Computed values

CrTi$_{2}$ (Cmcm, orthorhombic), -0.5% biaxial strain in the (001) plane
functional: HSE06
electronic DOS in a window of about ±0.2 eV centered on the Fermi energy: 0.850 states/eV per atom
strain energy per atom: 0.598 meV/atom
⟨σ$_{∥}$⟩ (tension positive): -1.307 GPa

Heusler MgPd$_{2}$Sb
functional: r2SCAN-L
electronic DOS in a window of about ±0.2 eV centered on the Fermi energy: 0.323 states/eV per atom
average band velocity magnitude at E$_{F}$: 7.938 10⁵ m/s

Heusler HfInPd$_{2}$
functional: r2SCAN+SOC
electronic DOS in a window of about ±0.2 eV centered on the Fermi energy: 0.548 states/eV per atom

HfNb3Zn4 (I4/mmm)
functional: HSE06
electronic DOS in a window of about ±0.2 eV centered on the Fermi energy: 0.381 states/eV per atom
Hill shear modulus: 69.92 GPa
Young's modulus E in the Hill approximation: 179.7 GPa
elastic modulus C$_{11}$: 229.6 GPa
elastic modulus C$_{12}$: 96.29 GPa
elastic modulus C$_{13}$: 104.8 GPa

Al$_{2}$Hf$_{3}$Zr (P$\bar{3}$m1, trigonal), on the lattice of Hf3NbAl2
functional: r2SCAN
electronic DOS in a window of about ±0.2 eV centered on the Fermi energy: 0.827 states/eV per atom
orientationally averaged unscreened plasma frequency: 4.133 eV
Drude ħω_p (ab-plane component): 3.716 eV
Drude plasma frequency for light polarized along c: 4.861 eV
bulk resistivity × MFP, directional mean: 11.79 10⁻¹⁶ Ω m²
basal-plane ρλ: 13.90 10⁻¹⁶ Ω m²

Ag$_{2}$LiMg$_{3}$ (P4/mmm, tetragonal)
functional: PBEsol+D3(BJ)
electronic DOS in a window of about ±0.2 eV centered on the Fermi energy: 0.321 states/eV per atom

Ca2Zn4AlSi3 (C222)
functional: SG4
remark: doubtful
electronic DOS in a window of about ±0.2 eV centered on the Fermi energy: 0.215 states/eV per atom

Co$_{3}$Fe$_{2}$Ge (P$\bar{3}$m1, trigonal), -2% uniaxial strain along [0001]
functional: r2SCAN
electronic DOS in a window of about ±0.2 eV centered on the Fermi energy: 0.240 states/eV per atom
spin polarization near the Fermi level: 21.80 %
maximum site-projected spin moment: 3.140 Bohr magnetons
strain energy per atom: 5.302 meV/atom
σ (uniaxial, tension positive): -7.488 GPa

MoGaSb (I4mm), on the lattice of MoAlSb
functional: HSE06
electronic DOS in a window of about ±0.2 eV centered on the Fermi energy: 0.065 states/eV per atom

C$_{4}$HfW$_{2}$Zr (C2/m, monoclinic), on the lattice of ZrW2TiC4
functional: LAK
electronic DOS in a window of about ±0.2 eV centered on the Fermi energy: 0.253 states/eV per atom

Pt$_{4}$Rh$_{3}$ (Immm, orthorhombic), +2.4% uniaxial strain along [001]
functional: optB88-vdW
electronic DOS in a window of about ±0.2 eV centered on the Fermi energy: 1.830 states/eV per atom

IrB (Pnma), (100) surface, 11.5 Å film
functional: LDA
electronic DOS in a window of about ±0.2 eV centered on the Fermi energy: 0.136 states/eV per atom

BaLaMn2S5 (P4/mmm), +1.5% biaxial strain in the (001) plane
functional: PBEsol
electronic DOS in a window of about ±0.2 eV centered on the Fermi energy: 0.306 states/eV per atom
spin polarization near the Fermi level: 6.81 %
maximum site-projected spin moment: 3.778 Bohr magnetons
E$_{MAE}$ (easy axis > 0): 0.013 meV/atom
magnetocrystalline anisotropy constant K (K > 0 for an easy axis): 0.095 MJ/m³
orbital part of the moment on the most strongly magnetic element: 0.001 Bohr magnetons

AsBInN (R3m, rhombohedral), +1.5% shear strain between [1-100] and [0001]
functional: PBEsol
electronic DOS in a window of about ±0.2 eV centered on the Fermi energy: 0.043 states/eV per atom
strain energy per atom: 0.455 meV/atom
shear stress σ$_{s}$: 0.656 GPa

C$_{3}$Pb$_{3}$Si$_{4}$ (R3m, rhombohedral)
functional: WC
remark: doubtful
electronic DOS in a window of about ±0.2 eV centered on the Fermi energy: 0.257 states/eV per atom

BiSe$_{6}$Sr$_{2}$Ti (R$\bar{3}$, rhombohedral)
functional: r2SCAN
remark: doubtful: the average over energy may be far from the value at the Fermi level itself, and can even change the other way
electronic DOS in a window of about ±0.2 eV centered on the Fermi energy: 0.624 states/eV per atom

VPd2 (Immm), +2% biaxial strain in the (010) plane
functional: r2SCAN
electronic DOS in a window of about ±0.2 eV centered on the Fermi energy: 0.829 states/eV per atom
average band velocity magnitude at E$_{F}$: 3.879 10⁵ m/s
strain energy per atom: 5.161 meV/atom
⟨σ$_{∥}$⟩ (tension positive): 2.852 GPa

Al$_{3}$Ir$_{2}$NiTi$_{3}$ (P$\bar{6}$2m, hexagonal)
functional: optB88-vdW
electronic DOS in a window of about ±0.2 eV centered on the Fermi energy: 0.347 states/eV per atom

Co5Ge3 (Cmmm)
functional: PBEsol
electronic DOS in a window of about ±0.2 eV centered on the Fermi energy: 0.654 states/eV per atom
spin polarization near the Fermi level: -4.38 %
maximum site-projected spin moment: 0.411 Bohr magnetons
E$_{MAE}$ (easy axis > 0): 0.011 meV/atom
magnetocrystalline anisotropy constant K (K > 0 for an easy axis): 0.157 MJ/m³
orbital part of the moment on the most strongly magnetic element: 0.009 Bohr magnetons

CoMoN2 (P63/mmc), on the lattice of CdMoN2
functional: optB88-vdW+SOC
electronic DOS in a window of about ±0.2 eV centered on the Fermi energy: 0.639 states/eV per atom
maximum site-projected spin moment: 2.360 Bohr magnetons
largest single-atom μ$_{orb}$ (magnitude): 0.147 Bohr magnetons

SrTaN2 (R-3m), on the lattice of CaTaN2
functional: HSE06
electronic DOS in a window of about ±0.2 eV centered on the Fermi energy: 0.258 states/eV per atom
average band velocity magnitude at E$_{F}$: 7.120 10⁵ m/s

Ti$_{2}$U (Fd$\bar{3}$m, cubic)
functional: HSE06
electronic DOS in a window of about ±0.2 eV centered on the Fermi energy: 1.191 states/eV per atom

Co$_{3}$RhRu (R3m, rhombohedral)
functional: PBEsol
electronic DOS in a window of about ±0.2 eV centered on the Fermi energy: 1.207 states/eV per atom
spin polarization near the Fermi level: -30.61 %
maximum site-projected spin moment: 1.674 Bohr magnetons

AuIn (Pnma, orthorhombic), +3.6% uniaxial strain along [100]
functional: HSE06
electronic DOS in a window of about ±0.2 eV centered on the Fermi energy: 0.255 states/eV per atom
σ (uniaxial, tension positive): 1.436 GPa